Computed values

Task: estimate the optB88-vdW result for V$_{4}$WZr (F$\bar{4}$3m).
Answer: unit cell volume 365.1 Å³, number of formula units Z 4 and volume per atom 15.21 Å³